First-principles data

PBEsol+U run on Pb2FeNbO6 (R3) finished: maximum longitudinal piezoelectric stress coefficient = 8.72 C/m2, maximum longitudinal piezoelectric voltage coefficient = 64.6 mV m/N, hydrostatic piezoelectric charge coefficient = 41.5 pC/N, max. k_t² = 34.8 %, max. thickness-shear k² = 55.6 %, maximum effective transverse piezoelectric coefficient e31,f = 10.97 C/m2
r2SCAN run on LiSrAsO4 (#159) finished: maximum longitudinal piezoelectric stress coefficient = 0.19 C/m2, maximum longitudinal piezoelectric strain coefficient = 2.6 pC/N, maximum longitudinal piezoelectric voltage coefficient = 38.7 mV m/N, maximum shear piezoelectric coefficient = 5.2 pC/N, hydrostatic piezoelectric charge coefficient = 0.3 pC/N, max. k_t² = 0.5 %